r2SCAN, averaged at 300 K gives Bi2GeO5 in Cmc2_1, no. 36 a mean hole mass of 2.03 mₑ.
r2SCAN, from the optical spectrum gives SrNiZnSi in Cmcm a plasma energy of the free electrons of 4.94 eV.
r2SCAN meta-GGA predicts that BiMn2O6Y in Pmc2_1, no. 26 has a density of 7.15 g/cm³ and a cohesive energy of 5.34 eV/atom.
DFT (PBEsol) gives ordered In0.5Ga0.5N in P-4m2, no. 115 a volume of 13.3 Å³/atom.
DFT (PBEsol) predicts that c-boron nitride (uniaxial ε_[001] = +3.6%, ε_⊥ = 0) has a mean distance to the nearest neighbour of 1.581 Å, a shortest distance from B to its first shell of neighbours of 1.581 Å and a longest distance from B to its first shell of neighbours of 1.581 Å.
DFT (PBEsol) gives half-Heusler LiZnAs in F-43m (-3% biaxial strain in the (001) plane) an energy relative to the unstrained cell of 12.64 meV/atom and a mean in-plane stress, positive in tension of -4.062 GPa.
DFT (PBEsol) gives ZrFe4As2 in P42/mnm a density of 8.51 g/cm³ and a states at Fermi level of 0.86 per eV per atom.
DFT (PBEsol) predicts that bismuth antimonide in Fm-3m, no. 225 (wavelength: 532, thickness: 10) has a least plasma energy over polarisations of 6.33 eV, a width of the clear window above the lowest plasmon of 0.22 eV, a reflectance at 532 nm of 98 %, a plasmonic quality −ε1/ε2 at 532 nm of 18.59, a lightness L* of 99 and a redness a* of 0.00.
r2SCAN+U gives LiVWCl6 in R3 a calculated least direct gap of 2.84 eV.
LDA (VWN) gives a two-dimensional structure of iridium dioxide (two stacked monolayers, same orientation, oxygen above deeper-lying oxygen) a density of states within about 0.2 eV of the Fermi level of 0.856 states/eV per atom.
VASP (PBEsol) gives CdTe, doped with 10^17.75 cm⁻³ As, grown at 1000 °C with anion share 0.2 (remark: in holes, at the solubility limit) a log10 of the doping limit per cm³ of 19.98.
PET-OMat-S (machine-learned potential) predicts that MgTe3Zn2 in I-4m2, no. 119 has an energy of formation of -0.60 eV/atom.